Crystal; Symmetry; Functional; Plasma frequency ω_p [eV]; Root mean square (RMS) electron velocity on the Fermi surface [×10⁵ m/s]; ρλ [×10⁻¹⁶ Ω m²]; Plasma frequency along the direction where it is lowest [eV]; Drude plasma energy (maximum over directions) [eV]; Resistivity–mean free path product along the best axis [×10⁻¹⁶ Ω m²]
Mg2Ag4Sn; Immm; r2SCAN; 6.29; 9.80; 12.9; 5.78; 6.54; 11.8